Task: estimate the r2SCAN result for tetragonal Nb$_{3}$MoC$_{3}$H in P4/mmm, No. 123.
Answer: net moment 0.00 μB per formula unit

Task: estimate the r2SCAN result for tetragonal PbZrTe (lead zirconium telluride) in P4/nmm, No. 129.
Answer: net magnetic moment 0.00 μB per formula unit